Simulation summary

According to DFT (r2SCAN), ScZr3Rh12 (space group P4/mmm) has a nearest neighbours (Rh–Rh) of 2.76 Å, a nearest neighbours (Sc–Rh) of 2.76 Å and a nearest neighbours (Zr–Rh) of 2.77 Å. According to r²SCAN+rVV10, monoclinic NpNaRb2S4 (space group P2/m, no. 10) has a nearest neighbours (Np–S) of 2.51 Å, a nearest neighbours (Na–S) of 2.86 Å and a nearest neighbours (Rb–S) of 3.20 Å. According to DFT (r2SCAN), orthorhombic Al6Fe (space group Cmcm, no. 63) has a nearest neighbours (Fe–Al) of 2.40 Å. According to r²SCAN+rVV10, tetragonal ZrBaP (space group P4/nmm, no. 129) has a nearest neighbours (Zr–P) of 2.72 Å and a nearest neighbours (Ba–P) of 3.34 Å. At the r²SCAN+rVV10 level, orthorhombic Sn6Br5Cl7 (space group Amm2, no. 38) shows a nearest neighbours (Sn–Cl) of 2.59 Å and a nearest neighbours (Sn–Br) of 2.81 Å. At the r²SCAN+rVV10 level, rhombohedral Sb2Se2S (space group R3m, no. 160) shows a nearest neighbours (Sb–S) of 2.68 Å and a nearest neighbours (Sb–Se) of 2.78 Å. According to DFT (r2SCAN), monoclinic Cd3NaKO4 (space group Cm, no. 8) has a nearest neighbours (Cd–O) of 2.11 Å, a nearest neighbours (Na–O) of 2.22 Å and a nearest neighbours (K–O) of 2.84 Å. According to DFT (r2SCAN), tetragonal Ga9Hf2Y (space group P4/mmm, no. 123) has a nearest neighbours (Ga–Ga) of 2.85 Å, a nearest neighbours (Hf–Ga) of 2.86 Å and a nearest neighbours (Y–Ga) of 2.92 Å. According to DFT (r2SCAN), hexagonal Bi2PtMg6 (space group P-62m, no. 189) has a nearest neighbours (Mg–Pt) of 2.71 Å and a nearest neighbours (Mg–Bi) of 3.00 Å. At the DFT (r2SCAN) level, cubic strontium ferromolybdate shows a nearest neighbours (Mo–O) of 1.93 Å, a nearest neighbours (Fe–O) of 2.01 Å and a nearest neighbours (Sr–O) of 2.79 Å. At the DFT (r2SCAN) level, orthorhombic AuPdFe (space group Cmcm, no. 63) shows a nearest neighbours (Fe–Pd) of 2.64 Å and a nearest neighbours (Au–Au) of 2.76 Å. At the DFT (r2SCAN) level, tetragonal AuRh2Cr (space group P4/mmm, no. 123) shows a nearest neighbours (Cr–Rh) of 2.61 Å and a nearest neighbours (Au–Au) of 2.73 Å. At the DFT (r2SCAN) level, tetragonal Rh2SrGe2 (space group I4/mmm, no. 139) shows a nearest neighbours (Rh–Ge) of 2.45 Å and a nearest neighbours (Sr–Ge) of 3.30 Å. At the DFT (r2SCAN) level, K2(PF6)Br (space group C2/m) shows a nearest neighbours (P–F) of 1.61 Å, a nearest neighbours (K–F) of 2.77 Å and a nearest neighbours (K–Br) of 3.37 Å. At the DFT (r2SCAN) level, Gd4NiO4Se4 (space group C2/m) shows a nearest neighbours (Ni–O) of 2.02 Å, a nearest neighbours (Gd–O) of 2.22 Å, a nearest neighbours (Se–Se) of 2.41 Å and a nearest neighbours (Ni–Se) of 2.66 Å. At the DFT (r2SCAN) level, Mn2Ir5ZnB2 (space group P4/mbm) shows a nearest neighbours (Ir–B) of 2.14 Å, a nearest neighbours (Ir–Zn) of 2.56 Å and a nearest neighbours (Mn–B) of 2.57 Å. At the r²SCAN+U+rVV10 level, orthorhombic FeTlI3 (space group Pnma, no. 62) shows a nearest neighbours (Fe–I) of 2.75 Å and a nearest neighbours (Tl–I) of 3.52 Å. At the DFT (r2SCAN) level, rhombohedral AgPd2MgSc4 (space group R-3m, no. 166) shows a nearest neighbours (Sc–Pd) of 2.84 Å, a nearest neighbours (Sc–Ag) of 2.85 Å and a nearest neighbours (Sc–Mg) of 2.96 Å. According to DFT (r2SCAN), MgCdPtO4 (space group Imma) has a nearest neighbours (Pt–O) of 2.03 Å, a nearest neighbours (Mg–O) of 2.05 Å and a nearest neighbours (Cd–O) of 2.12 Å. According to DFT (r2SCAN), orthorhombic Hg6K (space group Pnma, no. 62) has a nearest neighbours (Hg–Hg) of 2.94 Å and a nearest neighbours (K–Hg) of 3.56 Å. At the DFT (r2SCAN) level, trigonal Ac3LiB2O8 (space group P-3m1, no. 164) shows a nearest neighbours (B–O) of 1.45 Å, a nearest neighbours (Li–O) of 2.14 Å and a nearest neighbours (Ac–O) of 2.38 Å. At the DFT (r2SCAN) level, RbSm(CO3)2 (space group C2/c) shows a nearest neighbours (C–O) of 1.27 Å, a nearest neighbours (Sm–O) of 2.35 Å and a nearest neighbours (Rb–O) of 2.88 Å. At the DFT (r2SCAN) level, monoclinic SnAuAs2 (space group C2/m, no. 12) shows a nearest neighbours (As–As) of 2.47 Å, a nearest neighbours (Au–As) of 2.55 Å and a nearest neighbours (Au–Sn) of 2.91 Å. At the DFT (r2SCAN) level, tetragonal Pt9PdSc2 (space group P4/mmm, no. 123) shows a nearest neighbours (Sc–Pt) of 2.79 Å, a nearest neighbours (Pd–Pt) of 2.80 Å and a nearest neighbours (Pt–Pt) of 2.80 Å. According to r²SCAN+U+rVV10, orthorhombic MnCl2·H2O (space group Pnma, no. 62) has a nearest neighbours (O–H) of 0.97 Å, a nearest neighbours (Mn–O) of 2.10 Å, a nearest neighbours (H–Cl) of 2.23 Å and a nearest neighbours (Mn–Cl) of 2.51 Å. At the DFT (r2SCAN) level, tetragonal ordered Sr0.5Ca0.5Pd (space group P4/mmm, no. 123) shows a nearest neighbours (Ca–Pd) of 3.01 Å and a nearest neighbours (Sr–Pd) of 3.25 Å. At the DFT (r2SCAN) level, triclinic SnAu8Sb6 (space group P-1, no. 2) shows a nearest neighbours (Au–Sb) of 2.68 Å and a nearest neighbours (Au–Sn) of 2.85 Å. At the DFT (r2SCAN) level, SrCuAgSi2 (space group I-4m2) shows a nearest neighbours (Si–Si) of 2.38 Å, a nearest neighbours (Ag–Si) of 2.54 Å, a nearest neighbours (Cu–Si) of 2.54 Å and a nearest neighbours (Sr–Si) of 3.26 Å. According to r²SCAN+rVV10, monoclinic LaTl5S4 (space group C2/m, no. 12) has a nearest neighbours (Tl–S) of 2.81 Å and a nearest neighbours (La–S) of 2.88 Å. According to DFT (r2SCAN), orthorhombic ordered Zr0.5Ti0.5Si (space group Pmn21, no. 31) has a nearest neighbours (Si–Si) of 2.43 Å, a nearest neighbours (Ti–Si) of 2.58 Å and a nearest neighbours (Zr–Si) of 2.70 Å. According to DFT (r2SCAN), rhombohedral Fe8Hf3Ge (space group R3m, no. 160) has a nearest neighbours (Fe–Fe) of 2.44 Å, a nearest neighbours (Fe–Ge) of 2.81 Å and a nearest neighbours (Hf–Fe) of 2.83 Å. At the DFT (r2SCAN) level, triclinic MoCaON2 (space group P1, no. 1) shows a nearest neighbours (Mo–N) of 1.74 Å, a nearest neighbours (Mo–O) of 1.91 Å and a nearest neighbours (Ca–O) of 2.30 Å.